Computed values

PET-OMat-S (machine-learned potential) run on intermetallic TiV5Mo2 in I4/mmm, no. 139 finished: cell volume V = 229.6 Å³, number of atoms in the cell = 16
DFT (r2SCAN) run on EuCdSi (europium cadmium silicide) in P6_3/mmc, no. 194 finished: volume of the unit cell = 147.1 Å³, number of atoms in the cell = 6, volume per atom = 24.52 Å³
DFT (PBEsol) run on MnFe3PdPt5 in Pmm2 (remark: not the ground state) finished: unit cell volume (10 atoms) = 139.1 Å³, volume per atom = 13.91 Å³
MACE-MPA-0+D3(BJ) (machine-learned potential) run on LaAlNb2O8 (lanthanum aluminum niobium oxide) in C2, no. 5 finished: unit cell volume (Z = 2) = 315.6 Å³
PET-OMat-S (machine-learned potential) run on InHgBi2P2 (indium mercury bismuth phosphide) in Pm, no. 6 finished: conventional cell volume = 160.8 Å³, number of formula units Z = 1
DFT (PBEsol) run on InAl3O6 in R-3 finished: volume of the unit cell (hexagonal axes, 30 atoms) = 303.5 Å³, volume per atom = 10.12 Å³
DFT (r2SCAN) run on Ca4 Gd4 Nb1 O28 Ta3 Ti4 in P2/m, no. 10 finished: conventional cell volume = 544.7 Å³, number of formula units Z = 1
MACE-MPA-0 (machine-learned potential) run on intermetallic CdRh2In in Fm-3m, no. 225 finished: volume of the conventional unit cell (Z = 4) = 270.9 Å³
DFT (r2SCAN) run on VCuGe2 (vanadium copper germanide) in P4/nmm, no. 129 finished: cell volume (8 atoms) = 111.3 Å³
DFT (r2SCAN) run on Ag3CuSe2 (silver copper selenide) in R32, no. 155 finished: conventional cell volume (hexagonal axes) = 382.0 Å³, number of formula units Z = 3, volume per atom = 21.22 Å³
PBE+SOC run on Cd1 Hg1 Se1 Te1 in P3m1, no. 156 finished: conventional cell volume = 133.0 Å³, number of formula units Z = 1
DFT (PBEsol) run on Cd3Be3S2Se4 in P3m1 finished: conventional cell volume = 254.3 Å³, number of formula units Z = 1